{"formula": "monoclinic Bi1 In1 S2", "sg": "P2/c", "xc": "PBEsol", "unit cell volume [Å³]": 201.5, "number of atoms in the cell": 8}
{"formula": "monoclinic Ga3 In1 P2 Sb2", "sg": "Pm", "xc": "SevenNet-l3i5 (machine-learned potential)", "unit-cell volume [Å³]": 211.1, "number of atoms in the cell": 8}
{"formula": "rhombohedral C1 Si7", "sg": "R3", "xc": "PBEsol", "volume of the conventional unit cell (hexagonal axes, 24 atoms) [Å³]": 372.8}
{"formula": "orthorhombic PbS (lead monosulfide)", "sg": "Amm2", "xc": "r²SCAN+rVV10", "volume of the conventional unit cell [Å³]": 343.5, "number of atoms in the cell": 12}
{"formula": "CrNbCN", "sg": "R3m", "xc": "PBE", "unit cell volume (hexagonal axes, Z = 3) [Å³]": 120.7}
{"formula": "rhombohedral Cu1 Gd1 O3", "sg": "R-3c", "xc": "r2SCAN", "volume of the unit cell (hexagonal axes, 30 atoms) [Å³]": 325.2}
{"formula": "trigonal Co1 Li9 Mg2 O3", "sg": "P-3m1", "xc": "r2SCAN", "volume of the unit cell (15 atoms) [Å³]": 194.7}
{"formula": "tetragonal Al2 C1 S1", "sg": "I-42d", "xc": "HSE06", "volume of the conventional unit cell (16 atoms) [Å³]": 242.7}